At the r2SCAN+rVV10 level, C9H20Cl2N2O5Pt [P-1] shows a N 2p orbital occupancy per atom of 3.6, a band center ε_2p − E_VBM of occupied N states of -5.77 eV, a H 1s orbital occupancy per atom of 0.6, a band center ε_1s − E_VBM of occupied H states of -5.18 eV, a Pt 5d orbital occupancy per atom of 7.9 and a band center ε_5d − E_VBM of occupied Pt states of -3.21 eV.

According to r2SCAN meta-GGA, TaNi4Pd [F-43m] has a Ta 5d orbital occupancy per atom of 4.0, a centre of gravity of the occupied Ta 5d states with respect to the Fermi energy of -3.04 eV, a Ni 3d orbital occupancy per atom of 8.8, a centre of gravity of the occupied Ni 3d states with respect to the Fermi energy of -2.14 eV, a Pd 4d orbital occupancy per atom of 9.3 and a centre of gravity of the occupied Pd 4d states with respect to the Fermi energy of -3.38 eV.

According to r2SCAN+rVV10, KAgZnBr4 [P21/m] has a Br 4p orbital occupancy per atom of 5.6 and a band center ε_4p − E_VBM of occupied Br states of -1.96 eV.

According to r2SCAN meta-GGA, Ta14NbSn [Cmmm] has a Ta 5d orbital occupancy per atom of 4.0, a centre of gravity of the occupied Ta 5d states with respect to the Fermi energy of -1.78 eV, a Nb 4d orbital occupancy per atom of 4.4, a centre of gravity of the occupied Nb 4d states with respect to the Fermi energy of -1.72 eV, a Sn 5s orbital occupancy per atom of 1.2 and a centre of gravity of the occupied Sn 5s states with respect to the Fermi energy of -8.71 eV.